DFT results

AlB2-type WB$_{2}$ in P6/mmm; PET-OMat-S (machine-learned potential); cell volume 26.75 Å³; number of atoms in the cell 3
monoclinic SbPO$_{4}$ in P2$_{1}$/m; DFT (r2SCAN); unit cell volume 167.8 Å³; number of formula units Z 2; volume per atom 13.98 Å³